Simulation summary

hexagonal MoTe$_2$ (0001) with a rhombohedral RbIO$_3$ (11-20) overlayer was studied in r2SCAN+rVV10, where its ideal work of separation (W$_{sep}$) equals 0.276 J/m2, its closest atomic contact across the interface equals 3.12 Å and its interfacial dipole equals -0.0237 eV.